Computed values

tetragonal In2AlTe4 (space group I-42m, tetragonal), neutral Al_i center, 28-atom cell; HSE06; DOS within ~0.4 eV of E_F 0.151 states/eV per atom
tetragonal vanadium(II) oxide (VO) (space group P4/nmm, tetragonal), neutral H_i center, 32-atom cell; vdW-DF-cx (remark: doubtful: the cells may differ in a second way, such as a distortion that only some of them made, so their differences needn't come from the stated change); DOS within ~0.4 eV of E_F 0.452 states/eV per atom
monoclinic Ta5V3N6 (space group C2/m, monoclinic); BEEF-vdW; DOS within ~0.4 eV of E_F 0.477 states/eV per atom
monoclinic Ca2Sc3S6 (space group C2/m, monoclinic); r²SCAN; DOS within ~0.4 eV of E_F 0.314 states/eV per atom; Voigt–Reuss–Hill shear modulus 45.98 GPa; E_VRH 112.2 GPa; Poisson's ratio ν_H in the Hill approximation 0.220; polycrystalline longitudinal sound velocity 6.688 km s⁻¹; shear sound speed (polycrystalline) 4.005 km s⁻¹
tetragonal YLuZr6Cu4 (space group I4mm, tetragonal); r²SCAN; DOS within ~0.4 eV of E_F 0.862 states/eV per atom
tetragonal TaFeNi2 (space group I4/mmm, tetragonal); r²SCAN; DOS within ~0.4 eV of E_F 0.604 states/eV per atom; near-E_F spin polarization -44.81 %; maximum phonon frequency at Γ (simulation cell) 268.0 cm⁻¹; largest atomic spin magnetic moment 2.452 μ_B
Au4SnGeSb2 (space group Imma), Imma order with 62% unlike pairs; mBEEF; DOS within ~0.4 eV of E_F 0.415 states/eV per atom
Ta2V3Ni (space group R-3m); r²SCAN; DOS within ~0.4 eV of E_F 1.081 states/eV per atom
tetragonal La2Pd2Pb (space group P4/mbm, tetragonal); mBEEF; DOS within ~0.4 eV of E_F 0.555 states/eV per atom
monoclinic Li3MgRh4Zn4 (space group Cm, monoclinic); LDA; DOS within ~0.4 eV of E_F 0.483 states/eV per atom
tetragonal Ni4AuGa3 (space group P4/mmm, tetragonal), neutral V_Au center, 32-atom cell; HSE06; DOS within ~0.4 eV of E_F 0.372 states/eV per atom
Hf8CoRhZn2 (space group I4/mmm); r²SCAN; DOS within ~0.4 eV of E_F 0.584 states/eV per atom; near-E_F spin polarization -6.16 %; maximum phonon frequency at Γ (simulation cell) 174.8 cm⁻¹; largest atomic spin magnetic moment 1.456 μ_B; mixing energy relative to Hf4RhZn and Hf4CoZn in the P4/mmm structure -19.50 meV per atom
Sc2NiPd (space group P4/mmm), 2 + 2 superlattice; r²SCAN; DOS within ~0.4 eV of E_F 0.604 states/eV per atom
trigonal Zr4S2Se5Te (space group P3m1, trigonal), -1.5% biaxial strain in the (0001) plane; sX-LDA; DOS within ~0.4 eV of E_F 0.161 states/eV per atom
LaCuAuGaGe (space group Imm2), 1 + 1 superlattice; vdW-DF3-opt2; DOS within ~0.4 eV of E_F 0.368 states/eV per atom
Ag2PO4 (space group Fddd); BEEF-vdW; DOS within ~0.4 eV of E_F 0.347 states/eV per atom